Calculated properties

| Formula | Symmetry | System | Functional | Result |
|---|---|---|---|---|
| Nb8Cu2AlIn | P422 | - | MACE-MPA-0 (machine-learned potential) | Hill shear modulus 33.69 GPa; Hill-averaged Young's modulus 94.42 GPa; maximum zone-centre vibrational frequency of the computational cell 323.0 cm-1; mixing energy relative to Nb4CuIn and Nb4CuAl in the I422 structure -8.814 meV atom⁻¹; polycrystalline Poisson's ratio ν (Hill average) 0.401; longitudinal acoustic velocity (polycrystalline average) 5.053 km/s |
| Pd2AgSn | P4/mmm | on the lattice of Pd2CuSn | PET-OMat-S (machine-learned potential) | Hill shear modulus 56.80 GPa; Hill-averaged Young's modulus 154.9 GPa; c11 235.6 GPa; c12 154.7 GPa; c13 171.5 GPa; c33 236.7 GPa |
| TiVMoGa4 | I-4m2 | - | PET-OMAD-S (machine-learned potential) | Hill shear modulus 84.86 GPa; Hill-averaged Young's modulus 212.1 GPa; c11 237.6 GPa; c12 114.5 GPa; c13 78.97 GPa; c33 250.8 GPa |
| YPt3P | P4mm | - | PET-OMat-S (machine-learned potential) | Hill shear modulus 59.18 GPa; Hill-averaged Young's modulus 158.0 GPa; c11 214.2 GPa; c12 114.0 GPa; c13 130.8 GPa; c33 269.0 GPa |
| MgTaCoAu | P4mm | - | PET-OMat-S (machine-learned potential) | Hill shear modulus 33.95 GPa; Hill-averaged Young's modulus 89.83 GPa; c11 105.4 GPa; c12 55.60 GPa; c13 96.30 GPa; c33 150.7 GPa |
| WMo2S5Te | P3m1 | - | rVV10 | Hill shear modulus 35.29 GPa; Hill-averaged Young's modulus 87.35 GPa; c11 194.5 GPa; c12 47.59 GPa; c13 17.19 GPa; c33 52.79 GPa |
| Pb4MgSe2Te3 | R3m | - | MACE-MPA-0 (machine-learned potential) | Hill shear modulus 19.56 GPa; Hill-averaged Young's modulus 50.66 GPa; c11 62.48 GPa; c12 28.05 GPa; c13 31.73 GPa; c33 62.84 GPa |
| In5PAs2Sb2 | I-4m2 | - | PET-OMat-S (machine-learned potential) | Hill shear modulus 22.14 GPa; Hill-averaged Young's modulus 56.90 GPa; c11 77.19 GPa; c12 20.42 GPa; c13 34.77 GPa; c33 62.63 GPa |